Calculated properties

r2SCAN run on cubic InAg4Sr (F-43m, No. 216) (remark: metallic, and in good metals electrons carry most of the heat) finished: electronic thermal conductivity from the Wiedemann–Franz law at 300 K = 34 W m⁻¹ K⁻¹, Pugh ratio (K/G) = 2.85, speed of longitudinal sound waves = 3.50 km/s, vt = 1.71 km/s, average sound velocity = 1.92 km/s, Debye temperature = 206 K, minimum lattice contribution to the thermal conductivity = 0.50 W m⁻¹ K⁻¹